DFT (LDA) gives monoclinic MoZrHfO₆ (space group #8) a theoretical bandgap energy of 0.00 eV. r²SCAN+rVV10 with HSE06 band edges predicts that a film of cubic CoSi₂(110) on chalcopyrite CaGeN₂(110) (remark: this method failed a lab check: a barrier's change between two metals on one substrate) has an n-type Schottky barrier height of 2.11 eV and a p-type Schottky barrier height of 1.90 eV. DFT-r2SCAN gives tetragonal AcC₂ (space group #139) a dNN(C–C) of 1.29 Å and a NN Ac–C separation of 2.76 Å. DFT-PBEsol predicts that orthorhombic ordered In₀.₂₅Al₀.₇₅P₀.₅Sb₀.₂₅As₀.₂₅ (space group #38) (remark: without LO-TO splitting) has a highest Γ-point phonon frequency of 388 cm^-1. DFT-r2SCAN gives monoclinic Ta₂La₂O₇F₂ (space group #12) an RMS atomic displacement (La, a axis, 298 K) of 0.077 Å, a b-axis RMS displacement of La at 298 K of 0.065 Å, an rms displacement of La along c at 298 K of 0.070 Å, an RMS atomic displacement (Ta, a axis, 298 K) of 0.064 Å, a b-axis RMS displacement of Ta at 298 K of 0.059 Å and an rms displacement of Ta along c at 298 K of 0.060 Å. DFT-r2SCAN gives the (210) surface of MoIr2 (space group Pnma) a work function φ of 5.01 eV. rVV10 predicts that monoclinic C₂H₁₂N₁₂O₄ (space group #15) (at a pressure of 3 GPa) (remark: doubtful: two programs disagree under rVV10) has a me* of 8.73 mₑ. DFT-r2SCAN predicts that trigonal NiLa₆Ge₂S₁₄ (space group #143) has a bulk modulus B of 63 GPa.